Simulation summary

Within r²SCAN, CeCoGa [C2/m] is found to have an occupation n_4s per Ga atom of 1.1, a centre of gravity of the occupied Ga 4s states with respect to the Fermi energy of -6.88 eV, an occupation n_4p per Ga atom of 2.1 and a centre of gravity of the occupied Ga 4p states with respect to the Fermi energy of -2.60 eV. Within r2SCAN+rVV10, C4H9CuNO3 [P21/c] is found to have an occupation n_2p per N atom of 4.0, a centre of gravity of the occupied N 2p states with respect to the top of the valence band of -6.04 eV, an occupation n_1s per H atom of 0.6, a centre of gravity of the occupied H 1s states with respect to the top of the valence band of -5.99 eV, an occupation n_3d per Cu atom of 9.3 and a centre of gravity of the occupied Cu 3d states with respect to the top of the valence band of -1.94 eV. Within r²SCAN, Ag2Zr(PO4)2 [P-3, #147] is found to have an occupation n_2p per O atom of 5.0 and a centre of gravity of the occupied O 2p states with respect to the top of the valence band of -3.50 eV. Within r²SCAN, Mg7Pd2Zn2 [C2/m, #12] is found to have an occupation n_4d per Pd atom of 9.7, a centre of gravity of the occupied Pd 4d states with respect to the Fermi energy of -3.37 eV, an occupation n_3d per Zn atom of 10 and a centre of gravity of the occupied Zn 3d states with respect to the Fermi energy of -7.46 eV. CaAgAl4 [C2/m, #12] was studied in r²SCAN, where its occupation n_4d per Ag atom equals 9.7, its centre of gravity of the occupied Ag 4d states with respect to the Fermi energy equals -6.06 eV, its occupation n_3p per Al atom equals 2.4 and its centre of gravity of the occupied Al 3p states with respect to the Fermi energy equals -3.34 eV. Within r²SCAN, MgHf4Co5 [P4/mmm, #123] is found to have an occupation n_5d per Hf atom of 3.2, a centre of gravity of the occupied Hf 5d states with respect to the Fermi energy of -2.63 eV, an occupation n_3d per Co atom of 7.8 and a centre of gravity of the occupied Co 3d states with respect to the Fermi energy of -2.32 eV. Mn3V2Si3O12 [P-1, #2] was studied in r2SCAN+U, where its occupation n_3d per Mn atom equals 5.2, its centre of gravity of the occupied Mn 3d states with respect to the top of the valence band equals -3.37 eV, its occupation n_3d per V atom equals 3.1, its centre of gravity of the occupied V 3d states with respect to the top of the valence band equals -2.52 eV, its occupation n_3p per Si atom equals 0.9 and its centre of gravity of the occupied Si 3p states with respect to the top of the valence band equals -6.40 eV. Within r²SCAN, Gd2Ta2O7Cl2 [C2/m, #12] is found to have an occupation n_5d per Gd atom of 1.2, a centre of gravity of the occupied Gd 5d states with respect to the top of the valence band of -2.38 eV, an occupation n_4f per Gd atom of 7.1, a centre of gravity of the occupied Gd 4f states with respect to the top of the valence band of -2.57 eV, an occupation n_5d per Ta atom of 2.3 and a centre of gravity of the occupied Ta 5d states with respect to the top of the valence band of -3.77 eV. Within r²SCAN, Mg6PdAg5 [P2/m, #10] is found to have an occupation n_4d per Pd atom of 9.7, a centre of gravity of the occupied Pd 4d states with respect to the Fermi energy of -3.03 eV, an occupation n_4d per Ag atom of 9.9 and a centre of gravity of the occupied Ag 4d states with respect to the Fermi energy of -5.38 eV. Within r2SCAN+rVV10, RbNa3Ca4Cl12 [Im-3, #204] is found to have an occupation n_4p per Rb atom of 6.0, a centre of gravity of the occupied Rb 4p states with respect to the top of the valence band of -8.28 eV, an occupation n_3p per Cl atom of 5.8 and a centre of gravity of the occupied Cl 3p states with respect to the top of the valence band of -0.89 eV. Within r²SCAN, Ba2Pd4GaSn [P-3m1, #164] is found to have an occupation n_5p per Ba atom of 6.0, a centre of gravity of the occupied Ba 5p states with respect to the Fermi energy of -13.88 eV, an occupation n_4d per Pd atom of 9.5, a centre of gravity of the occupied Pd 4d states with respect to the Fermi energy of -3.00 eV, an occupation n_4s per Ga atom of 1.4 and a centre of gravity of the occupied Ga 4s states with respect to the Fermi energy of -6.47 eV. Within r²SCAN, In5Ga2 [P4/mbm, #127] is found to have an occupation n_4p per Ga atom of 1.8 and a centre of gravity of the occupied Ga 4p states with respect to the Fermi energy of -3.91 eV. Within r²SCAN, LaCu2SnSb [P4/nmm, #129] is found to have an occupation n_5s per Sn atom of 1.4, a centre of gravity of the occupied Sn 5s states with respect to the Fermi energy of -7.71 eV, an occupation n_5p per Sn atom of 2.9, a centre of gravity of the occupied Sn 5p states with respect to the Fermi energy of -3.38 eV, an occupation n_5s per Sb atom of 1.5 and a centre of gravity of the occupied Sb 5s states with respect to the Fermi energy of -10.34 eV. Zr2AuIn [I4/mmm] was studied in r²SCAN, where its occupation n_5p per In atom equals 2.5 and its centre of gravity of the occupied In 5p states with respect to the Fermi energy equals -2.62 eV. K2Pt(SeO3)2 [C2/m, #12] was studied in r2SCAN+rVV10, where its occupation n_3p per K atom equals 6.0, its centre of gravity of the occupied K 3p states with respect to the top of the valence band equals -13.14 eV, its occupation n_5d per Pt atom equals 8.3, its centre of gravity of the occupied Pt 5d states with respect to the top of the valence band equals -1.79 eV, its occupation n_4p per Se atom equals 2.1 and its centre of gravity of the occupied Se 4p states with respect to the top of the valence band equals -5.78 eV. orthorhombic LaYO3 [Pnma] was studied in r²SCAN, where its occupation n_2p per O atom equals 4.9 and its centre of gravity of the occupied O 2p states with respect to the top of the valence band equals -1.24 eV.